First-principles data

## tetragonal SnInRh2 (I4/mmm, no. 139)
DFT (r2SCAN) results
remark: metallic, and in good metals electrons carry most of the heat
B/G: 3.63
longitudinal sound velocity: 4.54 km s⁻¹
shear-wave speed cs: 2.04 km s⁻¹
Debye sound velocity vD: 2.30 km s⁻¹
ΘD: 268 K
theoretical minimum κL: 0.73 W/m-K

## monoclinic Al3Au2Mg2 (C2/m, no. 12)
DFT (r2SCAN) results
imaginary dielectric function ε2 (interband only) at 0.5 eV: 46
imaginary dielectric function ε2 (interband only) at 0.75 eV: 34
imaginary dielectric function ε2 (interband only) at 1 eV: 42
imaginary dielectric function ε2 (interband only) at 1.25 eV: 39
imaginary dielectric function ε2 (interband only) at 1.5 eV: 28
imaginary dielectric function ε2 (interband only) at 2 eV: 23